ScFe2In (space group Pmma) by r²SCAN -> modulus of rigidity 56.4 GPa, E 141 GPa, ν 0.25, mass per unit volume 6.58 g/cm³, bulk modulus 94.8 GPa, elastic anisotropy (universal index) 0.37